First-principles data

[LDA] HfSiO4 (hafnium silicate) [Cmmm, #65]: unit-cell volume (12 atoms) = 119.6 Å³
[PET-OMat-S (machine-learned potential)] In2Al3P2As3 [R3m, #160]: unit-cell volume (hexagonal axes) = 738.9 Å³, number of formula units Z = 3, volume per atom = 24.63 Å³